r2SCAN+rVV10 predicts that amorphous HfO<sub>2</sub>–ZrO<sub>2</sub>–Al<sub>2</sub>O<sub>3</sub> (47.4 mol% HfO<sub>2</sub>, 37 mol% ZrO<sub>2</sub>, 15.6 mol% Al<sub>2</sub>O<sub>3</sub>) (remark: a learned potential made the glass) has a vibrational entropy at 300 K of 2.15 k_B per atom and a zero-point energy of 73.5 meV/atom.

r2SCAN+rVV10 gives amorphous Ga<sub>23</sub>Ge<sub>10</sub>Se<sub>54</sub>S<sub>13</sub> (at.%) (remark: a learned potential made the glass) a vibrational entropy at 300 K of 4.47 k_B per atom and a zero-point energy of 30.9 meV/atom.

r2SCAN+rVV10 gives amorphous In<sub>2</sub>O<sub>3</sub>-ZnO-SnO<sub>2</sub> (molar ratio 22:43.9:34.1) (remark: a learned potential made the glass) a vibrational entropy at 300 K of 2.66 k_B per atom and a zero-point energy of 61.9 meV/atom.

r2SCAN+rVV10 predicts that amorphous Hf<sub>0.87</sub>Zr<sub>0.13</sub>O<sub>1.83</sub>N<sub>0.12</sub> (remark: a learned potential made the glass) has a vibrational entropy at 300 K of 2.43 k_B per atom and a zero-point energy of 67.7 meV/atom.